Simulation summary

Formula & Symmetry & Functional & Result \\
\hline
LaNiPdAl & P63mc & r2SCAN meta-GGA & Pd 4d electron count per atom (filled states) 9.3; occupied Pd 4d band center relative to the Fermi level -3.73 eV; Al 3p electron count per atom (filled states) 2.2; occupied Al 3p band center relative to the Fermi level -2.76 eV \\
Si$_5$V$_6$ & Ibam & r2SCAN meta-GGA & V 3d electron count per atom (filled states) 4.1; occupied V 3d band center relative to the Fermi level -2.08 eV; Si 3p electron count per atom (filled states) 3.0; occupied Si 3p band center relative to the Fermi level -4.02 eV \\